Simulation summary

With r2SCAN, we obtain for B3 N6 Na1 Sr4 (Im-3m, cubic) a hydrogenic donor binding energy of 50.7 meV, a hydrogenic donor radius of 11.8 angstrom and a static permittivity εs in the screened Coulomb potential of a point charge of 12.1.